Computed values

crystal, symmetry, method, result
triclinic C15H12F2O2, P-1, r²SCAN+rVV10, E_hull 246 meV/atom; E_coh per atom 5.13 eV/atom; volumetric mass density 1.47 g/cc
tetragonal RbGa3, I-4m2, DFT (r2SCAN), mean on-site force constant Φ_ii of Rb 31 N/m; mean on-site force constant Φ_ii of Ga 95 N/m